Computed values

r²SCAN gives BaZrO3 (I4/mcm) (+2.25% shear strain between [100] and [001]) (remark: doubtful) a hole effective mass (harmonic mean over directions) of 1.397 m0.

DFT-LDA predicts that ordered PbCdS1.5Se0.5 (#166) has a hole effective mass (harmonic mean over directions) of 0.369 m0.

GGA-PBEsol predicts that Na4HgP2 (#166) (uniaxially strained by +0.75% along [0001]) has a hole effective mass (harmonic mean over directions) of 0.729 m0, a ΔE vs. the undeformed cell of 0.198 meV/atom and a longitudinal stress in uniaxial tension (+) or compression (−) of 0.464 GPa.

r²SCAN predicts that K2TaSBr5 (#107) (remark: doubtful) has a hole effective mass (harmonic mean over directions) of 1.216 m0.

r²SCAN+D3(BJ) gives Zr2SnPtS8 (#156) (remark: doubtful: two programs disagree under rVV10) a hole effective mass (harmonic mean over directions) of 1.976 m0.

MVS predicts that KBiHf2O6 (#146) (remark: doubtful) has a hole effective mass (harmonic mean over directions) of 3.554 m0.

GGA-PBEsol predicts that ordered AlAs0.5Sb0.5 (#160) has a hole effective mass (harmonic mean over directions) of 0.191 m0, a Hill-averaged shear modulus GH of 32.90 GPa, a polycrystalline Young's modulus (Hill) of 83.62 GPa, a C11 of 109.6 GPa and a C12 of 37.91 GPa.

GGA-PBEsol predicts that ordered Sc0.25Ga0.25Al0.5N (#6) has a hole effective mass (harmonic mean over directions) of 2.749 m0, a Hill-averaged shear modulus GH of 81.55 GPa, a polycrystalline Young's modulus (Hill) of 212.3 GPa, a Poisson's ratio (Voigt–Reuss–Hill average) of 0.302 and a vL (polycrystal) of 8.428 km s⁻¹.

r²SCAN predicts that ordered In0.25Ga0.75P0.25As0.5Sb0.25 (#1) has a hole effective mass (harmonic mean over directions) of 0.098 m0.

r²SCAN+SOC predicts that Li3LuAs2 (#164) has a hole effective mass (harmonic mean over directions) of 0.263 m0.

DFT-LDA predicts that Cs2SrHgCl6 (#225) has a hole effective mass (harmonic mean over directions) of 0.786 m0.

r²SCAN gives Rb3TaTe4 (#217) (+2.4% equibiaxial strain in (001)) a hole effective mass (harmonic mean over directions) of 0.906 m0, a ΔE vs. the undeformed cell of 4.200 meV/atom and an average in-plane normal stress (+ tensile, − compressive) of 0.630 GPa.

r²SCAN+D3(BJ) predicts that CsRbLi2TiSe4 (P2) has a hole effective mass (harmonic mean over directions) of 0.961 m0.

GGA-PBEsol predicts that YAuOSe (#67) (remark: doubtful) has a hole effective mass (harmonic mean over directions) of 0.270 m0.

TM gives a 2D form of ScInS3 (#36) (2 layers thick) a hole effective mass (harmonic mean over directions) of 1.254 m0.

rVV10 gives C26H16O2 (#14) (at a pressure of 0.5 GPa) a hole effective mass (harmonic mean over directions) of 1.613 m0.